Computed values

crystal & symmetry & system & method & result \\
\hline
Fe5Pd & Cmmm & - & r2SCAN & zz component of the Pd electric-field-gradient tensor in its principal axis system 3.47 ×10²¹ V/m²; Pd quadrupolar asymmetry parameter η$_{Q}$ 0.05; unsigned quadrupole coupling constant (QCC) of Pd 55.4 MHz; highest zero-field quadrupole resonance frequency of the Pd nuclei 16.6 MHz \\
copper oxide CuO & I4/m & 600 K & r2SCAN & frequency ω at which the normalized cumulative κ$_{L}$ of 100 nm grains reaches 50% 93 1/cm; frequency ω at which the normalized cumulative κ$_{L}$ of 100 nm grains reaches 90% 240 1/cm \\
C$_{4}$H$_{8}$B$_{8}$N$_{2}$ & C2/c & - & r2SCAN+rVV10 & mean C Bader volume 10.9 Å^3; mean H Bader volume 10.8 Å^3; mean B Bader volume 5.5 Å^3; mean N Bader volume 22.8 Å^3 \\
Zr-Ni-Au compound ZrNiAu & I4mm & - & r2SCAN & 4d-projected local density of states at the Fermi level per eV per zirconium atom 0.51; 3d-projected local density of states at the Fermi level per eV per nickel atom 0.26; 5d-projected local density of states at the Fermi level per eV per gold atom 0.040 \\